DFT results

Compound, Symmetry, Theory, Formation energy [eV per atom]
Mg3Zn5Ge4, P-43m, PET-OMAD-S (machine-learned potential), -0.06